wurtzite-stannite Ag2HgSnSe4, +1% [001] uniaxial strain; DFT (r2SCAN); calculated band gap 0.00 eV
TiPt6Pd (P4/mmm), ε_biax = +2% in the (001) plane; hybrid DFT (HSE06); lowest optical phonon at the zone centre (negative if imaginary) 87.85 cm⁻¹
Ba2OTe(001)/hexagonal BN(0001) heterojunction; r2SCAN+rVV10 with HSE06 band edges; valence offset (film less substrate) 2.61 eV; conduction offset (film less substrate) -0.488 eV
Hf2CrPd (Fm-3m); hybrid DFT (HSE06); volume 17.2 Å³/atom
CsPaGeO5 (C2/c); DFT (r2SCAN); calculated least direct gap with spin-orbit coupling 3.15 eV
HfTiO (P3m1); DFT (r2SCAN); density of states within about 0.2 eV of the Fermi level 0.275 states/eV per atom; mean Fermi velocity 5.265 10⁵ m/s
ZrFe2Zn20 (Fd-3m); r2SCAN + SOC; orbital moments (spins along a, Zr) -0.006 μB; orbital moments (spins along a, Fe) 0.042 μB
C5H7N3OS2 (P-1); r2SCAN+rVV10; elastic constant (C45) 3.0 GPa; elastic constant (C46) 3.5 GPa; elastic constant (C56) -1.2 GPa
TbMn6Ge6 (P6/mmm); DFT (r2SCAN); elastic constant (C11) 263 GPa; elastic constant (C12) 64.7 GPa; elastic constant (C13) 56.3 GPa; elastic constant (C33) 318 GPa; elastic constant (C44) 83.0 GPa
K2ScCl5 (P4/mmm); HSE06+BSE; binding energy of the lowest direct exciton 1.682 eV; energy of the lowest bright exciton 3.455 eV; refractive index at 589 nm with excitons 1.806
beta-trilithium arsenate, n-type conduction; HSE06 + SOC; highest power factor over relaxation time (300 K) 3.1 ×10¹⁰ W/(m K² s); highest power factor over relaxation time (600 K) 8.7 ×10¹⁰ W/(m K² s); highest power factor over relaxation time (900 K) 16 ×10¹⁰ W/(m K² s)
α-NbO2 (I41/a); WC; mean electron effective mass 3.49 m_e; vs measured: electron mass 13 m_e
Hg2GeO4 (Fddd), (111) surface, ending in Hg over O; DFT (r2SCAN); surface energy 0.63 J/m2
Ta4Ir5In (Pmmm); DFT (r2SCAN); mean Bader charge (Ta) 1.37 e; mean Bader charge (Ir) -1.23 e; mean Bader charge (In) 0.68 e
film of Pb2ZrTiO6(110) [perovskite (100)] on InGaP2(001) [zincblende (100)]; r2SCAN+rVV10; shortest distance across 2.15 Å
V2CrFe (Fm-3m); hybrid DFT (HSE06); density of states within about 0.2 eV of the Fermi level 0.222 states/eV per atom; mean Fermi velocity 4.290 10⁵ m/s
Sn(100) contact to Ba5Ta4O15(0001); r2SCAN+rVV10 with HSE06 band edges (remark: this method failed a lab check: a barrier's change between two metals on one substrate); electron barrier 1.31 eV; hole barrier 3.04 eV
NaIn3P2S2 (P-4m2); DFT (PBEsol) (remark: doubtful); static dielectric constant 10.3
MnNi6Zn3 (P21/m); DFT (r2SCAN); formation energy -0.19 eV/atom
Li(O2)4 (R-3m), (02-21) slab, terminated by O (out of 4 O), with O (out of 4 O) and Li beneath and, on the other side, terminated by 3 O (out of 4 O), with 3 O (out of 4 O) and Li beneath; DFT (r2SCAN); mean surface energy 0.28 J/m²; mean tensile surface stress averaged over directions 0.1 N/m
Ni15CuGe4 (P4/mmm); DFT (r2SCAN); site moments (Cu) 0.04 μB
HgCdS2 (Pna21), S on Hg's site, in the growth that favours it most; r2SCAN+rVV10 with HSE06 band edges; formation energy with Fermi level in mid gap 1.72 eV
MgCd2Sb2 (P42/nmc); r2SCAN+rVV10; density 5.50 g/cm³; energy above competing phases 21 meV/atom; cohesive energy 2.20 eV/atom
vanadium(III) metaphosphate (Cc); r2SCAN+U; elastic constant (C11) 125 GPa; elastic constant (C12) 41.7 GPa; elastic constant (C13) 21.0 GPa; elastic constant (C22) 133 GPa; elastic constant (C23) 34.9 GPa; elastic constant (C33) 91.8 GPa
Li4AgCrCl8 (Cmmm); r2SCAN+U; electron density of states mass 4.4 m_e; effective density of conduction states at 300 K 2.3e+20 per cm³; distance to the next conduction band of its spin 0.03 eV; distance to the conduction bottom of the other spin 1.28 eV; hole mass 2.3 m_e; hole density of states mass 6.6 m_e
film of TaN(11-20) [P-6m2] on Nb5N6(0001); r2SCAN+rVV10; work of separation 3.12 J/m²; shortest distance across 2.10 Å; contact potential 0.942 eV
film of Sr3SnO(100) on Sb2Te3(0001); r2SCAN+rVV10; shortest distance across 3.27 Å; interface dipole -1.17 eV
Mg2Hf3Ag2 (Cmmm); DFT (r2SCAN); mean Bader basin volume (Mg) 13.4 Å³; mean Bader basin volume (Hf) 20.0 Å³; mean Bader basin volume (Ag) 29.5 Å³
Co2PtNi8 (C2/m); hybrid DFT (HSE06) (remark: doubtful: the cells may be in different spin or electronic states, so their differences needn't come from the stated change); spin polarisation near the Fermi level -41.71 %; largest spin moment on one atom 2.158 μB
film of ScAl3N4(010) [wurtzite (11-20)] on CsCuO(110); r2SCAN+rVV10; work of separation 0.634 J/m²; shortest distance across 2.03 Å; interface dipole 1.59 eV
AlVO4 (I-4), holes; r2SCAN + SOC; highest power factor over relaxation time (300 K) 36 ×10¹⁰ W/(m K² s); highest power factor over relaxation time (600 K) 57 ×10¹⁰ W/(m K² s); highest power factor over relaxation time (900 K) 66 ×10¹⁰ W/(m K² s)
Ba4Pd3ThO12 (R-3m); hybrid DFT (HSE06); calculated band gap 3.55 eV